hexagonal Ca5P3 (space group P63/mcm) by DFT-r2SCAN => magnetic moment 0.97 μB per formula unit
Ti2CrN3 (space group P-3m1) by DFT (LDA) (remark: another spin order may be lower) => magnetic moment 1.82 μB per formula unit